crystal	symmetry	method	σ/τ in the direction of maximum conductivity at zero doping and T = 900 K [×10¹⁸ per Ω m s]	σ_2/τ (undoped, 900 K) [×10¹⁸ per Ω m s]	σ_3/τ (undoped, 900 K) [×10¹⁸ per Ω m s]
GeIr2Se5	P2/m	HSE06 + SOC	0.0055	0.0026	0.00079